Interstitial Si in BeSiP2 (I-42d) was studied in r2SCAN with HSE06 band edges (remark: further charges may be stable), where its number of singly occupied orbitals in the +3 charge state equals 1, its number of singly occupied orbitals in the +2 charge state equals 0.00, its number of singly occupied orbitals in the 0 charge state equals 0.00 and its number of singly occupied orbitals in the -2 charge state equals 0.00.
The S vacancy ($\mathrm{V_{S}}$) in wurtz-stannite copper zinc silicon sulfide (site 4b, x/a = 0.24, y/b = 0.83, z/c = 0.87) was studied in r2SCAN with HSE06 band edges (remark: further charges may be stable), where its number of singly occupied orbitals in the +2 charge state equals 0.00, its number of singly occupied orbitals in the 0 charge state equals 0.00, its number of singly occupied orbitals in the -1 charge state equals 1 and its number of singly occupied orbitals in the -2 charge state equals 0.00.
Li in an interstitial position ($\mathrm{Li_{i}}$) in xenotime-type scandium orthophosphate was studied in r2SCAN with HSE06 band edges (remark: further charges may be stable), where its number of singly occupied orbitals in the +1 charge state equals 0.00 and its number of singly occupied orbitals in the 0 charge state equals 1.
Te on As's site in Ba3As14 (P21/c) (site 4e at 0.39 0.56 0.82) was studied in r2SCAN+rVV10 with HSE06 band edges, where its number of singly occupied orbitals in the +1 charge state equals 0.00, its number of singly occupied orbitals in the 0 charge state equals 1 and its number of singly occupied orbitals in the -1 charge state equals 0.00.